| Crystal | Space group | System | Theory | Frequency of the lowest Γ-point optical mode (negative values denote imaginary frequencies) [cm^-1] | Linear CTE α<sub>avg</sub> (300 K) [ppm/K] | Grüneisen parameter at room temperature | C<sub>P</sub>(T = 300 K) [J/(mol K)] | Standard entropy at 298.15 K [J/(mol K)] |
|---|---|---|---|---|---|---|---|---|
| orthorhombic CFN<sub>2</sub>Y | No. 63 | - | r²SCAN | 132.1 | 9.841 | 1.038 | 88.45 | 88.45 |
| LiCu2Si | Fm-3m | at 20 GPa | GGA-PBEsol | 192.5 | 9.085 | 1.653 | 83.36 | 88.64 |